Calculated properties

crystal & symmetry & method & colour CIELAB (L*) & colour CIELAB (a*) & colour CIELAB (b*) & colour CIELAB (C*) \\
\hline
Ta5Si3B & P63/mcm & r2SCAN & 78 & 0.00 & 5 & 5 \\